C₆H₈FNO₂ in P4₁ by HSE06+D3 → theoretical band gap 7.0 eV
NaSb₂F₇·H₂O in P2₁/c by hybrid DFT (HSE06) → theoretical least direct gap 5.88 eV, theoretical band gap with spin-orbit coupling 5.85 eV, theoretical least direct gap with spin-orbit coupling 5.85 eV
Mn₃V₃Si₂ in Pn-3m by WC (remark: doubtful: it includes the strain energy of another functional's geometry) → energy of mixing from Mn3Si and V3Si in the Fm-3m structure 69.62 meV/atom
Sr₂PdGe₂ in C2/m by DFT (r2SCAN) → colour CIELAB (L*) 71, colour CIELAB (a*) -3, colour CIELAB (b*) 2, colour CIELAB (C*) 4
CoNiIr in Imm2 by DFT (r2SCAN) → net moment 1.1 μB per atom
Pd3B in Pnma by DFT (r2SCAN) (remark: without LO-TO splitting) → top optical phonon 542 cm⁻¹
Hf₃SnO₈ in P1 by DFT (r2SCAN) → bulk modulus 215 GPa
Cs₂Pt(IO₃)₆ in R-3 by r²SCAN with spin–orbit coupling → valence spin splitting 0.00 meV, valence spin splitting coefficient α 0.00 eV Å, conduction spin splitting 0.00 meV, conduction spin splitting coefficient α 0.00 eV Å
Ho3Cu4Si4 in Immm by DFT (r2SCAN) → plasma frequency 3.22 eV, rms Fermi velocity 5.76 ×10⁵ m/s, resistivity times mean free path 29.5 ×10⁻¹⁶ Ω m², lowest plasma frequency 2.47 eV, highest plasma frequency 3.98 eV, resistivity times mean free path along best axis 21.3 ×10⁻¹⁶ Ω m²
RbScIn₂Cl₆ in R3, Va_In⁰ (site 1 of 2), 30-atom cell, from the pure elements by DFT (r2SCAN) (remark: doubtful: it includes the strain energy of another functional's geometry) → defect formation energy 0.5 eV
KCuS in Pnma, Cuᵢ by r²SCAN+rVV10 with HSE06 band edges → transition level above valence band (+1/0) 2.11 eV, transition level below conduction band (+1/0) 0.83 eV, transition level above valence band (0/-1) 2.40 eV, transition level below conduction band (0/-1) 0.54 eV
cristobalite-type BPO₄, N_O, in the growth that favours it most by r²SCAN with HSE06 band edges → formation energy with Fermi level in mid gap 1.75 eV
RhP₂ in Pnnm by DFT (r2SCAN) → unscreened plasma energy of free electrons 3.65 eV, least unscreened plasma energy over polarisations 3.09 eV, lowest plasmon 0.98 eV, interband onset 1.23 eV, width of clear window above plasmon 0.24 eV, sunlight absorbed by an opaque piece 59 %
Bi₂GaAlO₆ in P2₁/c by DFT (r2SCAN) → shear modulus 89.1 GPa, Young's modulus 231 GPa, Poisson ratio 0.30, density 9.02 g/cm³, hydrostatic bulk modulus 187 GPa, universal anisotropy index 0.31
Sc₄ZrN₂ in P2₁/m by DFT (r2SCAN) → volume 17 Å³ per atom
CdCN₂ in R-3m, Gd_Cd by r²SCAN with HSE06 band edges → unpaired electrons outside 4f shells (charge +1) 0.00, unpaired electrons outside 4f shells (charge 0) 1
NaMgBO3 in C2/c, electrons by r²SCAN with spin–orbit coupling → Seebeck coefficient at 900 K (doping 1e+18 per cm³) -542 μV/K, Seebeck coefficient at 900 K (doping 1e+19 per cm³) -346 μV/K, Seebeck coefficient at 900 K (doping 1e+20 per cm³) -162 μV/K
CoAg3Al4 in C222 by WC → theoretical band gap 0.0 eV
Sc4SiN3 in P63/mmc by DFT (r2SCAN) → electrons per atom (filled shells, Sc 3d) 1.6, band centre from the Fermi level (filled shells, Sc 3d) -3.39 eV, electrons per atom (filled shells, Si 3p) 3.0, band centre from the Fermi level (filled shells, Si 3p) -2.59 eV, electrons per atom (filled shells, N 2p) 4.2, band centre from the Fermi level (filled shells, N 2p) -3.93 eV
La₂Pt₄Si₃Sb in P-4m2, recoil-free γ-ray resonance absorption by antimony-121 by DFT (r2SCAN) → isomer shift against InSb (Sb) 1.10 mm/s, quadrupole coupling (Sb) 6.82 mm/s, field gradient Vzz (Sb) -15.6 ×10²¹ V/m², field gradient's asymmetry (Sb) 0.00
NiVF₄ in Pmna by r²SCAN+U → volume 15 Å³ per atom
ordered Ga₀.₂₅Al₁.₇₅O₃ in R-3, Hᵢ, in the growth that favours it most by r²SCAN with HSE06 band edges (remark: further charges may be stable) → formation energy with Fermi level in mid gap 2.04 eV
Pb4SnSe2Te3 in R3m, -3% biaxial strain in the (0001) plane by GFN1-xTB (tight binding) → lowest optical phonon at the zone centre (negative if imaginary) 29.85 cm⁻¹
Ba₂SrO₃ in Cmcm by DFT (PBEsol) → static permittivity 22